[r²SCAN] Mg4Cu2In5 (P2/m) (remark: metallic, and in good metals electrons carry most of the heat): bulk modulus divided by modulus of rigidity = 2.58, longitudinal wave velocity = 3.75 km/s, transverse sound velocity = 1.90 km/s, average speed of sound = 2.13 km/s, θ_Debye = 231 K, theoretical minimum κL = 0.56 W/(m·K)
[r²SCAN] (Ag0.875Cu0.125)2ZnSiS4 (Pc), disordered solid solution: heat of mixing = 4.9 meV per atom, ΔH_mix/[x(1 − x)] = 0.181 eV per shared site, crystal density = 4.33 g/cm3, volume expansion relative to Vegard's rule = -0.1 %
[r²SCAN] Mg3N3V (Cmcm): energy above hull (E_hull) = 43 meV per atom, energy of cohesion = 4.46 eV per atom, crystal density = 3.31 g/cm3
[r2SCAN + spin-orbit coupling] C16H20O2 (P-1): energy separation of the spin-split valence bands = 0.00 meV, valence-band spin-splitting constant = 0.00 eV Å, conduction-band spin splitting = 0.00 meV, spin-splitting coefficient αCB = 0.00 eV Å
[r2SCAN+rVV10] C13H13NO6 (P-1): effective mass of electrons at an angle of 11° to [110] = 3.5 m_0, effective mass of electrons at an angle of 9° to [1−10] = 10 m_0
[r²SCAN] Fe4Co3 (C2/m): (ρλ)_max (worst transport axis) = 9.98 ×10⁻¹⁶ Ω m², transport spin polarization = 71 %
[r2SCAN+rVV10] Be4PTe2I (I-42m): formation energy = -0.4 eV per atom
[r2SCAN+rVV10] CsNp3Rb2S8 (R3m): valence band edge splitting ΔEv between spin channels = 0.12 eV, opposite-spin conduction band edge above the CBM = 0.05 eV
[r²SCAN] Ag4BiSr (F-43m): DOS at the Fermi level (SOC included) = 0.40 per eV per atom
[M05-2X] HgC4N2H4Br2 (C2/m), neutral point defect V_C, 26 atoms per supercell: computed maximum gap around the Fermi energy = 4.833 eV, computed gap between the highest occupied and lowest unoccupied levels = 4.833 eV, highest spin magnetic moment among all atomic sites = 0.750 μB
[r2SCAN + spin-orbit coupling] Sr3Te4O11 (P-1), holes (remark: The holes are so heavy that they may hop rather than move in bands, which the calculation assumes): peak thermoelectric power factor per relaxation time at 300 K = 7.4 ×10¹⁰ W/(m K² s), peak thermoelectric power factor per relaxation time at 600 K = 7.3 ×10¹⁰ W/(m K² s), peak thermoelectric power factor per relaxation time at 900 K = 6.0 ×10¹⁰ W/(m K² s)
[r2SCAN+rVV10] SSb (P-3m1), (0001)-oriented surface, S termination above Sb, S, Sb, S and Sb: surface energy per unit area = 0.1 J m-2